| Crystal | Space group | Theory | Remark | Result |
|---|---|---|---|---|
| cubic distrontium germanide | Fm-3m | r2SCAN meta-GGA | - | total spin moment 0.00 μB/formula unit |
| tetragonal Ba2CuGe2O7 | P-421m | r2SCAN+rVV10 | other calculations of this phase find no net moment | magnetic moment per formula unit 1.00 μB |
| monoclinic VSn2S6 | C2/m | PBE+D3(BJ) | another spin order may be lower | total magnetic moment 1.05 μB per formula unit |
| trigonal ScAlNb2N4 | P-3m1 | r2SCAN meta-GGA | - | magnetic moment 0.00 μB per formula unit |
| Sr4BiBr5 | Immm | r2SCAN+rVV10 | - | magnetic moment 0.00 μB per formula unit |
| triclinic Rh4Co6NiRu | P-1 | vdW-DF2 | another spin order may be lower | net magnetisation 9.93 μB per formula unit |
| tetragonal Nb3IrCo4B2 | P4/mbm | DFT (PBE) | - | net magnetisation 0.00 μB per formula unit |
| MgAg4Bi2 | C2/m | r2SCAN+rVV10 | - | net magnetic moment 0.00 μB/formula unit |
| trigonal HfZrN | P-3m1 | r2SCAN meta-GGA | - | magnetic moment 0.00 μB/formula unit |
| orthorhombic YNiTiS5 | Pbam | r2SCAN+rVV10 | - | magnetic moment 1.00 μB per formula unit |
| cubic Lu2Pd3S6 | Im-3m | rev-vdW-DF2 | - | net magnetic moment 0.00 μB per formula unit |
| orthorhombic dimanganese nitride | Pnnm | DFT (PBEsol) | another spin order may be lower | net moment 3.58 μB/formula unit |